DFT results

Compound & Space group & System & Method & Remark & Result \\
\hline
tetragonal double perovskite Sr$_{2}$GaSbO$_{6}$ & - & nitrogen-for-oxygen substitution, crystallographic site 4e, x/a = 0, y/b = 0, z/c = 0.25 & r²SCAN with HSE06 band edges & - & zero-phonon line for hole capture in charge state -1 2.24 eV; reorganisation energy λ for hole capture by a centre of charge -1 1.01 eV; average phonon energy for hole capture in charge state -1 50 meV; lower limit on the Huang–Rhys factor for hole capture by a center of charge -1 20.3; classical nonradiative hole-trapping barrier (defect charge -1 before capture) 0.37 eV; photoluminescence peak energy for radiative recombination of a valence-band hole with the defect in charge state -1 1.23 eV \\
Mg$_{2}$Cd$_{3}$TeS$_{4}$ & #119 & missing cadmium atom, crystallographic site 4e, x/a = 0, y/b = 0, z/c = 0.19 & r²SCAN+rVV10 with HSE06 band edges & further charges may be stable & zero-phonon line for electron capture in charge state -1 0.50 eV; lattice reorganization energy λ (e⁻ capture, initial q = -1) 0.31 eV; mean energy of the phonons coupled to electron capture by a center of charge -1 23 meV; lower bound to the Huang-Rhys S factor for electron capture at a centre in charge state -1 13.7; classical electron capture barrier ΔE$_{b}$ (initial charge -1) 0.03 eV \\
CaY$_{2}$ZrO$_{6}$ & #146 & magnesium-for-yttrium substitution, 3a position with (x, y, z) = (0, 0, 0.22) & r²SCAN with HSE06 band edges & - & zero-phonon line for electron capture in charge state 0 4.80 eV; lattice reorganization energy λ (e⁻ capture, initial q = 0) 1.31 eV; mean energy of the phonons coupled to electron capture by a center of charge 0 50 meV; lower bound to the Huang-Rhys S factor for electron capture at a centre in charge state 0 26.4; classical electron capture barrier ΔE$_{b}$ (initial charge 0) 2.34 eV; emission peak energy for radiative electron capture in charge state 0 3.50 eV \\
CaCN2 & R-3m & interstitial N & r²SCAN with HSE06 band edges & - & zero-phonon line for electron capture in charge state 0 2.82 eV; lattice reorganization energy λ (e⁻ capture, initial q = 0) 1.43 eV; mean energy of the phonons coupled to electron capture by a center of charge 0 91 meV; lower bound to the Huang-Rhys S factor for electron capture at a centre in charge state 0 15.8; classical electron capture barrier ΔE$_{b}$ (initial charge 0) 0.33 eV; emission peak energy for radiative electron capture in charge state 0 1.38 eV \\
praseodymium oxytelluride & #139 & magnesium-for-praseodymium substitution & r²SCAN with HSE06 band edges & further charges may be stable & zero-phonon line for electron capture in charge state 0 2.17 eV \\
Al$_{7}$BN$_{8}$ & #8 & nitrogen antisite on the boron site & r²SCAN with HSE06 band edges & - & zero-phonon line for electron capture in charge state 0 3.11 eV; lattice reorganization energy λ (e⁻ capture, initial q = 0) 2.58 eV; mean energy of the phonons coupled to electron capture by a center of charge 0 46 meV; lower bound to the Huang-Rhys S factor for electron capture at a centre in charge state 0 56.7; classical electron capture barrier ΔE$_{b}$ (initial charge 0) 0.03 eV \\
BaBi$_{2}$B$_{4}$O$_{10}$ & #14 & nitrogen-for-oxygen substitution, crystallographic site 4e, x/a = 0.13, y/b = 0.66, z/c = 0.4 & r²SCAN with HSE06 band edges & further charges may be stable & zero-phonon line for electron capture in charge state 0 2.88 eV; lattice reorganization energy λ (e⁻ capture, initial q = 0) 1.22 eV; mean energy of the phonons coupled to electron capture by a center of charge 0 93 meV; classical electron capture barrier ΔE$_{b}$ (initial charge 0) 0.57 eV; emission peak energy for radiative electron capture in charge state 0 1.66 eV; full width at half maximum of the emission band at room temperature for electron capture at charge 0 0.81 eV \\
Ba$_{2}$(BO$_{3}$)Br & #164 & nitrogen-for-oxygen substitution & r²SCAN with HSE06 band edges & - & zero-phonon line for hole capture in charge state -1 2.71 eV; reorganisation energy λ for hole capture by a centre of charge -1 1.06 eV; average phonon energy for hole capture in charge state -1 70 meV; lower limit on the Huang–Rhys factor for hole capture by a center of charge -1 15.1; classical nonradiative hole-trapping barrier (defect charge -1 before capture) 0.65 eV; photoluminescence peak energy for radiative recombination of a valence-band hole with the defect in charge state -1 1.66 eV \\
Rb2(OH)Br & P21/m & Br on O's site & r²SCAN+rVV10 with HSE06 band edges & - & zero-phonon line for hole capture in charge state 0 3.25 eV; reorganisation energy λ for hole capture by a centre of charge 0 3.06 eV \\
InAlP$_{2}$ & #115 & chromium-for-indium substitution & HSE06 & - & zero-phonon line for electron capture in charge state 0 1.23 eV; lattice reorganization energy λ (e⁻ capture, initial q = 0) 0.21 eV; mean energy of the phonons coupled to electron capture by a center of charge 0 38 meV; lower bound to the Huang-Rhys S factor for electron capture at a centre in charge state 0 5.5; classical electron capture barrier ΔE$_{b}$ (initial charge 0) 1.24 eV; emission peak energy for radiative electron capture in charge state 0 1.02 eV \\
Sr$_{2}$AlGeP & #11 & nickel-for-aluminum substitution & r²SCAN+rVV10 with HSE06 band edges & - & zero-phonon line for hole capture in charge state -1 0.36 eV; reorganisation energy λ for hole capture by a centre of charge -1 0.17 eV; average phonon energy for hole capture in charge state -1 24 meV; lower limit on the Huang–Rhys factor for hole capture by a center of charge -1 7.0; classical nonradiative hole-trapping barrier (defect charge -1 before capture) 0.06 eV \\
LiNbO3-type magnesium metastannate & - & vanadium-for-tin substitution & r²SCAN with HSE06 band edges & - & zero-phonon line for hole capture in charge state 0 2.88 eV; reorganisation energy λ for hole capture by a centre of charge 0 0.99 eV; average phonon energy for hole capture in charge state 0 69 meV; lower limit on the Huang–Rhys factor for hole capture by a center of charge 0 14.3; classical nonradiative hole-trapping barrier (defect charge 0 before capture) 0.90 eV; photoluminescence peak energy for radiative recombination of a valence-band hole with the defect in charge state 0 1.89 eV \\
HfO2 & Pca21 & B on O's site, site 4a at 0.13 0.43 0.36 & HSE06 & further charges may be stable & zero-phonon line for hole capture in charge state +2 3.86 eV; reorganisation energy λ for hole capture by a centre of charge +2 1.47 eV; photoluminescence peak energy for radiative recombination of a valence-band hole with the defect in charge state +2 2.39 eV; 300 K emission peak width (FWHM) for capture of a VBM hole by the +2 charge state 0.83 eV \\
beta-silicon nitride & #176 & gallium-for-silicon substitution & DD-RSH-CAM & further charges may be stable & zero-phonon line for electron capture in charge state 0 5.46 eV; lattice reorganization energy λ (e⁻ capture, initial q = 0) 1.03 eV; mean energy of the phonons coupled to electron capture by a center of charge 0 85 meV; lower bound to the Huang-Rhys S factor for electron capture at a centre in charge state 0 12.1; classical electron capture barrier ΔE$_{b}$ (initial charge 0) 4.79 eV; emission peak energy for radiative electron capture in charge state 0 4.43 eV \\
Si$_{2}$Se$_{3}$S & #8 & fluorine-for-sulfur substitution & r²SCAN+rVV10 with HSE06 band edges & - & zero-phonon line for electron capture in charge state +1 1.88 eV; classical electron capture barrier ΔE$_{b}$ (initial charge +1) 0.03 eV \\
Ga$_{8}$SbAs$_{7}$ & #216 & arsenic antisite on the gallium site, crystallographic site 16e, x/a = 0.13, y/b = 0.13, z/c = 0.13 & HSE06 & further charges may be stable & zero-phonon line for electron capture in charge state +2 0.55 eV; lattice reorganization energy λ (e⁻ capture, initial q = +2) 0.19 eV; mean energy of the phonons coupled to electron capture by a center of charge +2 22 meV; lower bound to the Huang-Rhys S factor for electron capture at a centre in charge state +2 8.3; classical electron capture barrier ΔE$_{b}$ (initial charge +2) 0.18 eV; emission peak energy for radiative electron capture in charge state +2 0.36 eV \\